First-principles data

LaMgSi2 in I41/amd by DFT-r2SCAN -> interband ε$_{2}$ averaged over 800–2500 nm 28
K$_{2}$TeF$_{7}$ in C2/c by DFT-r2SCAN -> calculated lowest direct bandgap 0.75 eV, calculated energy gap including spin-orbit interaction 0.66 eV
Ag$_{2}$NiMn$_{2}$S$_{6}$ in C2/m by r²SCAN shifted to the HSE06 gap -> refractive index along the b axis at 589 nm 2.27, 589 nm refractive index along an indicatrix axis inclined at 6° to a 3.04, RI at 589 nm (close to the ab-plane normal) 3.82
Fr$_{4}$PtO$_{4}$ in I4/m by r²SCAN+rVV10 -> net magnetic moment μ 0.22 μ_B/atom
PtCu$_{2}$(001) in I4$_{1}$/amd, 16.7 Å thin film by HSE12s (remark: doubtful: it includes the strain energy of another functional's geometry) -> surface energy σ 1.65 J/m^2
Cu$_{2}$Ge in Fm$\bar{3}$m by DFT-r2SCAN (remark: without LO-TO splitting) -> highest Γ-point phonon frequency 225 1/cm
RbBa7Lu4Bi4O24 in P-43m by DFT-r2SCAN -> cell volume per atom 15.5 Å3/atom
Zr2NbSn in P4/mmm by DFT-r2SCAN -> free-carrier plasma energy without interband screening 4.06 eV, smallest principal value of unscreened ħω_p 3.98 eV, first (lowest) plasmon energy 16.93 eV, α$_{s}$ (opaque sample) 41 %, T$_{lum}$ (film thickness 10 nm) 20 %, spectral width of the indefinite-permittivity range 0.00 eV
Hf3Zr2Nb3N8 in Cmme by DFT-r2SCAN -> density 10.07 g/cc, energy relative to the most stable decomposition products 98 meV per atom, cohesive energy 7.13 eV atom⁻¹, DOS at the Fermi level 0.26 per eV per atom
In$_{3}$B$_{2}$AsSb$_{4}$ in R3m by PET-OMAD-S (machine-learned potential) (remark: doubtful: the cell isn't fully relaxed) -> lowest optical-branch frequency at the BZ center (negative for an imaginary mode) 16.13 1/cm
Pb3CdS2Se2 in R-3m by PET-OMat-S (machine-learned potential) -> lowest optical-branch frequency at the BZ center (negative for an imaginary mode) 29.37 1/cm
NaLi$_{3}$SiO$_{4}$ in I4$_{1}$/a by DFT-r2SCAN -> distance to the convex hull 0.0 meV per atom, cohesive energy 4.94 eV atom⁻¹, density 2.49 g/cc
Mg$_{16}$ReSb$_{7}$N$_{24}$ in Pm by r²SCANh -> calculated energy gap including spin-orbit interaction 0.73 eV, density 4.58 g/cc, energy relative to the most stable decomposition products 38 meV per atom
BaInGa2 in Pnma by DFT-r2SCAN -> interband contribution to ε$_{2}$ at 0.5 eV 35, interband contribution to ε$_{2}$ at 0.75 eV 24, interband contribution to ε$_{2}$ at 1 eV 26, interband contribution to ε$_{2}$ at 1.25 eV 25, interband contribution to ε$_{2}$ at 1.5 eV 25, interband contribution to ε$_{2}$ at 2 eV 25
Ba$_{2}$SnTe$_{2}$S$_{2}$ in P2$_{1}$/m, at T = 600 K by r²SCAN+rVV10 -> wavenumber below which modes carry 50% of the heat in a polycrystal with 100 nm grains 28 1/cm, wavenumber below which modes carry 90% of the heat in a polycrystal with 100 nm grains 105 1/cm
InGaAl2Sb4 in P222, +2.25% shear strain between [010] and [100] by WC -> mean density of states in a window of roughly ±0.2 eV centred on E$_{F}$ 0.373 states/eV per atom